DFT results

r2SCAN+D4 predicts that zircon-type scandium phosphate has a conventional cell volume (24 atoms) of 249.6 Å³.
r2SCAN+rVV10 gives RbMgSb [P4/nmm] a conventional cell volume of 200.6 Å³, a number of formula units Z of 2 and a volume per atom of 33.43 Å³.
PET-OMat-S+D3(BJ) (machine-learned potential) gives CaMgF4 (calcium magnesium fluoride) [I4_1md, tetragonal] a conventional cell volume of 324.3 Å³ and a number of formula units Z of 4.
r²SCAN predicts that rock-salt titanium carbide [Fm-3m, cubic] has a conventional cell volume of 81.35 Å³, a number of atoms in the cell of 8 and a volume per atom of 10.17 Å³.
OFR2 predicts that Lu5YO9 (lutetium yttrium oxide) [P31m, trigonal] has a conventional cell volume (15 atoms) of 189.9 Å³.
GGA-PBEsol predicts that Be4ZnTe5 (beryllium zinc telluride) [R-3m, rhombohedral] has a conventional cell volume (hexagonal axes) of 585.3 Å³ and a number of atoms in the cell of 30.
MACE-MPA-0 (machine-learned potential) predicts that Pb3ZrPtS7 (lead zirconium platinum sulfide) [I4mm, tetragonal] has a conventional cell volume (Z = 2) of 605.6 Å³.
r²SCAN predicts that MgAuInTe3 (magnesium gold indium telluride) [P1, triclinic] has a conventional cell volume (Z = 1) of 201.0 Å³.
r2SCAN+D3(BJ) gives Ga4SSe3 [Cm, monoclinic] a conventional cell volume of 761.3 Å³ and a number of formula units Z of 4.
MS2 predicts that BaHgSe2 (barium mercury selenide) [Pmc2_1, orthorhombic] has a conventional cell volume of 499.8 Å³, a number of formula units Z of 4 and a volume per atom of 31.24 Å³.
HSE06+D3 gives Sn2SeS [Pmc21] a conventional cell volume of 195.8 Å³ and a number of atoms in the cell of 8.
PET-OMat-S (machine-learned potential) predicts that TiV5S6 (titanium vanadium sulfide) [P-31m, trigonal] has a conventional cell volume (12 atoms) of 162.9 Å³ and a volume per atom of 13.58 Å³.
MS2 gives palladium(II) selenide [P4_2/mbc, tetragonal] a conventional cell volume (Z = 24) of 947.5 Å³.
PET-OMat-S (machine-learned potential) predicts that SiSn [P-6m2, hexagonal] has a conventional cell volume of 111.7 Å³ and a number of formula units Z of 2.
GGA-PBE predicts that U2ZrP3 (uranium zirconium phosphide) [I4/mmm, tetragonal] has a conventional cell volume of 244.9 Å³, a number of formula units Z of 2 and a volume per atom of 20.41 Å³.
r2SCAN+rVV10 predicts that LaPtAs (lanthanum platinum arsenide) [P-6m2, hexagonal] has a conventional cell volume of 66.84 Å³ and a number of formula units Z of 1.
PET-OMat-S (machine-learned potential) predicts that Sc2GeS [R-3m, rhombohedral] has a conventional cell volume (hexagonal axes) of 234.2 Å³ and a number of formula units Z of 3.
GGA-PBEsol predicts that intermetallic NaCd12In [Fm-3c, cubic] has a conventional cell volume (Z = 8) of 2597 Å³.
optB88-vdW predicts that LaPtInO6 (lanthanum platinum indium oxide) [P312, trigonal] has a conventional cell volume (Z = 1) of 131.9 Å³.
r2SCAN+rVV10 predicts that (C6H2O2Cl2)(Cl2) [P-1, triclinic] has a conventional cell volume (14 atoms) of 205.4 Å³.
rev-vdW-DF2 predicts that ReMo2PtSe8 [P2/m] has a conventional cell volume of 248.9 Å³ and a number of atoms in the cell of 12.
GGA-PBEsol gives intermetallic SrTl5 [Cmmm, orthorhombic] a conventional cell volume (Z = 2) of 345.8 Å³.
GGA-PBE gives cadmium selenide [Cmc2_1, orthorhombic] a conventional cell volume of 238.9 Å³, a number of formula units Z of 4 and a volume per atom of 29.86 Å³.
SevenNet-0 (machine-learned potential) predicts that YAgAl [P-62m] has a conventional cell volume (9 atoms) of 193.6 Å³.
mBEEF predicts that SrPd2AsP3 [Imm2, orthorhombic] has a conventional cell volume of 280.2 Å³, a number of atoms in the cell of 14 and a volume per atom of 20.01 Å³.
r2SCAN+U predicts that YFe2O4 (yttrium iron oxide) [C2/m, monoclinic] has a conventional cell volume of 176.7 Å³ and a number of formula units Z of 2.
rev-vdW-DF2 gives gallium monochloride [Cmcm, orthorhombic] a conventional cell volume of 198.5 Å³ and a number of atoms in the cell of 8.
PET-OMAD-S (machine-learned potential) predicts that ordered HgSe0.4Te0.6 [I-4m2, tetragonal] has a conventional cell volume of 645.5 Å³, a number of atoms in the cell of 20 and a volume per atom of 32.28 Å³.
r²SCAN predicts that CaLaRh2P2 (calcium lanthanum rhodium phosphide) [Imm2, orthorhombic] has a conventional cell volume (Z = 2) of 238.9 Å³ and a volume per atom of 19.91 Å³.
SevenNet-l3i5 (machine-learned potential) predicts that Cs2AgTiF6 [Fm-3m] has a conventional cell volume (40 atoms) of 903.5 Å³ and a volume per atom of 22.59 Å³.
r²SCAN gives V7Cu [I4/mmm] a conventional cell volume (Z = 2) of 209.4 Å³ and a volume per atom of 13.09 Å³.
rev-vdW-DF2 predicts that KSbO3 [R-3] has a conventional cell volume (hexagonal axes) of 468.9 Å³ and a number of atoms in the cell of 30.